ilmenite-type ZnGeO3; r²SCAN+D3(BJ)-ATM; volume of the unit cell (hexagonal axes) 294.1 Å³; number of atoms in the cell 30
Ca3CuAg (P21/m); DFT (r2SCAN); volume of the unit cell 279.0 Å³; number of formula units Z 2